BaSrBi2O6 (Cm) by hybrid DFT (HSE06) -> volume of the conventional unit cell 319.8 Å³, number of formula units Z 2, volume per atom 15.99 Å³
Rn (Fm-3m) by PET-MAD-S 1.6+D3(BJ) (machine-learned potential) -> unit cell volume (4 atoms) 266.1 Å³, volume per atom 66.52 Å³
Fr2 Sb3 (Fmmm) by DFT-PBEsol -> conventional cell volume (40 atoms) 1946 Å³, volume per atom 48.66 Å³
Heusler Ru2HfSn by MACE-MPA-0 (machine-learned potential) -> unit cell volume (Z = 4) 263.0 Å³
RbCdP (P63/mmc) by DFT-PBEsol -> unit cell volume 175.7 Å³, number of formula units Z 2, volume per atom 29.29 Å³
CdPb4S4Se (R3m) by hybrid DFT (HSE06) -> cell volume V (hexagonal axes) 772.0 Å³, number of atoms in the cell 30, volume per atom 25.73 Å³
TiPt2CoSi4 (Pm) by MACE-MPA-0 (machine-learned potential) -> conventional cell volume 115.8 Å³, number of atoms in the cell 8
KBC (P63/mmc) by WC -> cell volume V (6 atoms) 67.59 Å³, volume per atom 11.27 Å³
Ca1 Ge2 Ir2 (Fmmm) by BLYP -> cell volume V 390.2 Å³, number of formula units Z 4
Ag1 As1 F1 N1 (R3m) by PBE+D3(BJ) -> conventional cell volume (hexagonal axes, Z = 3) 161.9 Å³
SrBaZr2O6 (Fm-3m) by rigid-ion Morse (force field) -> cell volume V 583.4 Å³, number of formula units Z 4, volume per atom 14.59 Å³
calcium manganese pyrophosphate (P-1) by r²SCAN+U -> volume of the unit cell 260.3 Å³, number of atoms in the cell 22, volume per atom 11.83 Å³
Se6 Ta1 Ti1 Zr1 (P3m1) by vdW-DF3-opt2 -> unit cell volume 202.5 Å³, number of formula units Z 1, volume per atom 22.50 Å³
Ag1 Ru1 Ti4 (P4/mmm) by DFT-PBEsol -> cell volume V 94.68 Å³, number of atoms in the cell 6
ZrTaC2 (R-3m) by DFT (LDA) -> unit cell volume (hexagonal axes) 139.2 Å³, number of atoms in the cell 12
zinc blende SiSn by PET-OMat-S (machine-learned potential) -> volume of the unit cell 223.9 Å³, number of atoms in the cell 8